Computed values

* Ba2RuO2Se2 (space group C2/m), (20-1) surface, ending in Ba over O: r²SCAN outer atoms move out from slab middle (Ba) -0.26 Å
* Co3Cs2F12Ni (space group C2/m): HSE06 sizes of the largest moments within atomic spheres (Co) 3.20 μB, sizes of the largest moments within atomic spheres (Ni) 1.74 μB, sizes of the largest moments within atomic spheres (F) 0.14 μB
* (11-21)-oriented CoSnU surface (space group P-62m): r²SCAN adsorption energy of H2O by r2SCAN -0.78 eV, adsorption energy of NH3 by r2SCAN -0.99 eV, adsorption energy of H2O less that of NH3 by r2SCAN 0.212 eV
* B6Ga2N5P3 (space group P3m1): HLE17 mean electron effective mass 0.45 m_e
* Al2C2Nb3Zr (space group P3m1): HISS density of states within about 0.2 eV of the Fermi level 0.312 states/eV per atom
* F7ScSr2 (space group P21/c): r²SCAN elastic constant (C44) 40.6 GPa, elastic constant (C55) 44.6 GPa, elastic constant (C66) 43.7 GPa, elastic constant (C15) -2.0 GPa, elastic constant (C25) -1.7 GPa, elastic constant (C35) 2.8 GPa
* CaLaPdZn (space group F-43m): PBEsol lowest optical phonon at the zone centre (negative if imaginary) 59.40 cm⁻¹, electron-phonon coupling constant λ 0.541, electrons' mean free path at 300 K 4.396 nm
* AsBr6K3 (space group P21/c): r2SCAN+rVV10 field gradient Vzz (As) 1.11 ×10²¹ V/m², field gradient's asymmetry (As) 0.07, quadrupole coupling size (As) 8.35 MHz, highest NQR line (As) 4.18 MHz
* AsBa3N (space group P63/mmc): r²SCAN formation energy -1.02 eV/atom
* Mn4MoZr (space group F-43m): r²SCAN plasma frequency 1.67 eV, rms Fermi velocity 1.64 ×10⁵ m/s, resistivity times mean free path 31.8 ×10⁻¹⁶ Ω m²
* Mg2Pd3Ga2 (space group C2/m): r²SCAN resistivity times mean free path along worst axis 13.7 ×10⁻¹⁶ Ω m²
* CaAu5 (space group F-43m): r²SCAN superconducting temperature at other mu star (0.10) 0.73 K, superconducting temperature at other mu star (0.16) 0.25 K
* ZrTe(10-10) [P-6m2] on YbSi2(10-11) [P6/mmm]: r2SCAN+rVV10 work of separation 0.646 J/m², shortest distance across 2.78 Å
* Y3NiSe2 (space group Immm): r²SCAN states at the Fermi level 0.47 per eV per atom
* Al2ScZr (space group Cmmm): r²SCAN resistivity times mean free path along worst axis 15.7 ×10⁻¹⁶ Ω m²
* NbRuTiW (space group Pmmm), neutral titanium-on-niobium antisite defect, 32-atom simulation cell: r²SCAN mean outward shift of the defect site's first shell of neighbours -0.005 Å, largest shift of a host atom 0.020 Å
* Hg3S4Sn (space group P-43m): HSE06 theoretical band gap 1.02 eV
* (0001)-oriented As2Sc3Te surface (space group P63/mmc), terminated by a half-occupied layer of Te over Sc: r²SCAN surface energy 1.00 J/m2
* AlAuHf2 (space group Amm2): r²SCAN electrons per atom (filled shells, Hf 5d) 3.1, band centre from the Fermi level (filled shells, Hf 5d) -1.95 eV, electrons per atom (filled shells, Au 5d) 9.5, band centre from the Fermi level (filled shells, Au 5d) -5.60 eV, electrons per atom (filled shells, Al 3p) 2.5, band centre from the Fermi level (filled shells, Al 3p) -2.86 eV
* Ge3SiSr2Zn4 (space group P-4m2): r²SCAN states at the Fermi level 0.20 per eV per atom
* chalcopyrite AlCuSe2 (space group I-42d): r2SCANh theoretical least direct gap 2.24 eV; vs measured: band gap = 2.67 eV (chalcopyrite)
* GaHfNi (space group P-62c): r²SCAN nearest neighbours (Ni–Ga) 2.45 Å, nearest neighbours (Hf–Ni) 2.64 Å
* Rh2O3 (space group Pbcn): r²SCAN rms displacement along one axis at 0 K (Rh) 0.028 Å, rms displacement along one axis at 0 K (O) 0.047 Å
* LiGdCu8Mg2Si4Te4Se12 (space group Pm): HSEsol (remark: the magnetic order is undecided) largest atomic moment 7.01 μB, magnetisation 0.00 T, lead of parallel spins over the best other order -1 meV per magnetic atom
* paratellurite (O2Te): r²SCAN mean linear thermal expansion (100 K) 9.9 ppm/K, mean linear thermal expansion (200 K) 14.0 ppm/K, mean linear thermal expansion (300 K) 15.4 ppm/K, mean linear thermal expansion (400 K) 15.9 ppm/K, mean linear thermal expansion (500 K) 16.2 ppm/K, mean linear thermal expansion (700 K) 16.4 ppm/K; vs measured: linear thermal expansion coefficient = 5.5 10⁻⁶/K (paratellurite, single crystal, along c, 293 K)
* BFeH2O6P (space group P3221): r2SCAN+U shifted to the HSE06 gap refractive index at long wavelengths 1.64, electronic permittivity 2.69, refractive index at 589 nm 1.65, birefringence at long wavelengths 0.036, birefringence at 589 nm 0.037, Abbe number 68
* MgCd4SSe4 (space group R3m): HSE06 theoretical band gap 1.78 eV
* PtScSn (space group P-62m): r²SCAN interband ε2 (3 eV) 17, interband ε2 (5 eV) 9.1
* AsFeNTh (space group P4/nmm), zinc interstitial: r²SCAN voltage for one added Zn atom -1.34 V, volume that one added Zn atom takes up 23.1 Å³, change of the cell's net moment with one Zn atom added 0.00 μB
* AuGa3Mg2 (space group Pmm2): r²SCAN resistivity times mean free path along worst axis 18.9 ×10⁻¹⁶ Ω m²
* MoTe8W3 (space group Pm): r2SCAN+SOC (remark: doubtful: it includes the strain energy of another functional's geometry) formation energy -0.14 eV/atom
* ZrSi(010) [Cmcm] on Mg3P2(100) [Ia-3]: r2SCAN+rVV10 (remark: this method failed a lab check: work of separation) work of separation 1.28 J/m²